First-principles data

1. orthorhombic (HBr)2(HI) (space group Cmc21): r²SCAN+rVV10 unit cell volume (24 atoms) 576.0 Å³
2. tetragonal HgZn4SSe4 (space group I-4m2): r²SCAN unit cell volume (20 atoms) 465.6 Å³
3. monoclinic Ge3Sn3Si2 (space group Cm): HSE unit cell volume (16 atoms) 418.7 Å³, volume per atom 26.17 Å³
4. orthorhombic NbW2Mo3 (space group Amm2): GGA-PBE unit cell volume (Z = 2) 194.5 Å³
5. tetragonal Sc2Pd2Ag (space group P4/mbm): r²SCAN unit cell volume 184.1 Å³, number of atoms in the cell 10
6. CaS2O6 (space group R3): HSE06+D3 unit cell volume (hexagonal axes, Z = 3) 464.1 Å³, volume per atom 17.19 Å³
7. triclinic V2W2O11 (space group P-1): r²SCAN+U unit cell volume 388.8 Å³, number of formula units Z 2
8. hexagonal NbMnFe4 (space group P-6m2): PET-OMat-S (machine-learned potential) unit cell volume (Z = 2) 148.8 Å³
9. zinc-blende AlAs: HSE unit cell volume (Z = 4) 183.7 Å³
10. triclinic Al15V3W22O96 (space group P1): r²SCAN unit cell volume 2081 Å³, number of atoms in the cell 136
11. orthorhombic RbKNa2SeS (space group Imm2): HSE unit cell volume (24 atoms) 688.1 Å³
12. BaSr2Au8Sn3 (space group C2/m): r²SCAN unit cell volume 671.2 Å³, number of formula units Z 2, volume per atom 23.97 Å³
13. hexagonal La2O3 (space group P-3m1): PET-OMat-S+D3(BJ) (machine-learned potential) unit cell volume (5 atoms) 80.99 Å³, volume per atom 16.20 Å³
14. Ta2Re2W3 (space group Cm): r²SCAN unit cell volume 225.0 Å³, number of formula units Z 2
15. tetragonal TiTaO4 (space group I41md): BEEF-vdW unit cell volume 278.7 Å³, number of formula units Z 4
16. GdCu2O4 (space group C2/c): r²SCAN+U unit cell volume 312.2 Å³, number of formula units Z 4
17. orthorhombic CaTi2InGa3 (space group Fmm2): GGA-PBEsol unit cell volume 513.5 Å³, number of atoms in the cell 28, volume per atom 18.34 Å³
18. CaTiCd4Sb4 (space group P2/m): GGA-PBEsol unit cell volume 259.1 Å³, number of formula units Z 1, volume per atom 25.91 Å³
19. cubic MgTi6TaN8 (space group Fm-3m): revTPSS unit cell volume (64 atoms) 618.2 Å³
20. trigonal SrGe2Se3 (space group P-3m1): GGA-PBEsol unit cell volume 146.3 Å³, number of formula units Z 1
21. LaCo4Ga (space group Cmmm): HSE unit cell volume (12 atoms) 199.7 Å³, volume per atom 16.64 Å³
22. rhombohedral LaAgO2 (space group R-3m): GGA-PBEsol unit cell volume (hexagonal axes) 226.9 Å³, number of formula units Z 3
23. spinel CdGa2O4: DFT-LDA unit cell volume (56 atoms) 629.2 Å³
24. MgCdZn2O4 (space group Amm2): SevenNet-l3i5 (machine-learned potential) unit cell volume 225.0 Å³, number of formula units Z 2